In3N (P3m1) by r²SCAN -> net moment 0.00 μB/atom
A15 tungsten, +2.4% biaxial strain in the (110) plane by GFN1-xTB (tight binding) (remark: without LO-TO splitting) -> top optical phonon 371 cm-1
La2O3 (lanthanum oxide) (R-3c) by r²SCAN -> mean on site force constant (La) 191 N/m, mean on site force constant (O) 106 N/m
Au4InSb3 (Cmmm), +1.5% biaxial strain in the (010) plane by GGA-PBEsol -> density of states within about 0.2 eV of the Fermi level 0.445 states/eV per atom, energy relative to the unstrained cell 6.091 meV/atom, mean in-plane stress, positive in tension 2.751 GPa